compound & symmetry & system & measured & theory & remark & result \\
\hline
O$_6$Sc$_2$Te & P-31m, #162 & - & - & HSE06 & - & calculated band gap 3.80 eV \\
InLi$_4$ & I4/m, #87 & - & - & r2SCAN & - & V/N 18.8 Å3/atom \\
Si: the Si(001) surface with 1 Sb, 1 Si and 3 H added, structure 8f566d & - & - & - & r2SCAN & - & E − E$_{initial}$ -2.29 eV \\
Na$_2$PtS$_2$ & Immm, #71 & - & - & r²SCAN+rVV10 & - & low-frequency dielectric constant 11.9 \\
HfN & P6$_3$/mmc, #194 & (10-10) surface, 5.5 Å film & HfN (Fm-3m): work function 3.7 eV & r2SCAN & doubtful & work function Φ 4.03 eV \\
KSeTe & I-42d, #122 & temperature: 300, mass of: K, mass: 73.0 & - & Boltzmann equation in r²SCAN+rVV10, with K's mass set to 73 & - & κ$_l$,avg (300 K, BTE, r2SCAN, mass of one element modified) 0.31 W/(m K); phonon thermal conductivity κ$_{ph}$ in the highest-κ direction at room temperature, from the Boltzmann equation with r2SCAN and a modified mass for one element 0.33 W/(m K); lattice thermal conductivity along the least conductive direction at room temperature (BTE, r2SCAN, one element's atomic mass modified) 0.26 W/(m K); lattice thermal conductivity anisotropy κ$_{max}$/κ$_{min}$ at room temperature with one element's mass changed (BTE, r2SCAN) 1.24; mean phonon thermal conductivity of the isotopically pure crystal at room temperature from the Boltzmann transport equation in r2SCAN, with the mass of one element altered 0.31 W/(m K); r²SCAN BTE mode-averaged phonon linewidth normalized by frequency at room temperature with mass substitution on one element 5.9 % \\
orthorhombic LaO$_3$Rh & - & - & - & PBE & - & magnetization M 0.00 Bohr magnetons per atom \\
Ba2BeN2 & I4/mmm & - & - & PBE+D4 & doubtful & m$_e$* 0.47 mₑ \\